Computed values

PbCaBa [Pnma, No. 62] | r²SCAN | ΔE_hull: 0.0 meV atom⁻¹ | crystal binding energy relative to isolated atoms: 3.10 eV atom⁻¹ | D_calc: 5.47 g/cm3 | formation energy with SOC: -0.800 eV atom⁻¹
MgSrGe₂O₆ [C2/c, No. 15] | r²SCAN | ΔE_hull: 0.0 meV atom⁻¹ | crystal binding energy relative to isolated atoms: 5.29 eV atom⁻¹ | D_calc: 4.68 g/cm3
PuRb₃Sb₂Te₆ [C2/m, No. 12] | r2SCAN+rVV10 | ΔE_hull: 3 meV atom⁻¹ | crystal binding energy relative to isolated atoms: 3.12 eV atom⁻¹ | D_calc: 5.56 g/cm3 | formation energy with SOC: -0.870 eV atom⁻¹
Ce2Ti2O7 [Fd-3m] | r2SCAN+U | ΔE_hull: 14 meV atom⁻¹ | D_calc: 5.81 g/cm3